Computed values

CdSe (P3121); PET-MAD-S 1.6 (machine-learned potential); unit cell volume (Z = 3) 152.8 Å³
Ba2TlKBr6 (R3, No. 146); PET-OMAD-S (machine-learned potential); unit cell volume (hexagonal axes, 30 atoms) 1233 Å³
MgSn3N4 (Pm-3m); HISS+SOC; unit cell volume 99.17 Å³; number of formula units Z 1; volume per atom 12.40 Å³
Ir2GeSi (Pmn21, No. 31); DFT-PBE; unit cell volume 121.5 Å³; number of formula units Z 2
In3MgLa3 (C2/m, No. 12); DFT (r2SCAN); unit cell volume (28 atoms) 874.7 Å³
Hg4CdSTe4 (Imm2, No. 44); DFT (r2SCAN); unit cell volume 666.7 Å³; number of atoms in the cell 20
TiZrCa2O6 (P4mm, No. 99); SevenNet-0 (machine-learned potential) (remark: doubtful: it relaxed to a cell whose proportions differ from the given one's by over 8%); unit cell volume 141.8 Å³; number of formula units Z 1
cubic perovskite ZrBaO3; DFT-PBEsol; unit cell volume (5 atoms) 73.15 Å³; volume per atom 14.63 Å³
Rh6VO24P5 (C2, No. 5); DFT (r2SCAN); unit cell volume (Z = 2) 892.8 Å³; volume per atom 12.40 Å³
Ni3ZnSr2Si4N2 (C222, No. 21); hybrid DFT (HSE06); unit cell volume 359.5 Å³; number of formula units Z 2
GeC2N4 (Pn-3m, No. 224); TPSS; unit cell volume (Z = 2) 333.0 Å³
K2HSBr (P21/m, No. 11); DFT-PBEsol; unit cell volume 274.8 Å³; number of formula units Z 2
CuGe2N3 (Cmc21, No. 36); DFT (r2SCAN); unit cell volume 292.3 Å³; number of atoms in the cell 24
PbGeP2 (I-42d); DFT (r2SCAN); unit cell volume 383.2 Å³; number of formula units Z 4; volume per atom 23.95 Å³
ZnCdSe2 (P3m1, No. 156); vdW-DF-cx; unit cell volume 104.1 Å³; number of atoms in the cell 4
Sn (Pm-3m); DFT (r2SCAN); unit cell volume (1 atom) 28.57 Å³; volume per atom 28.57 Å³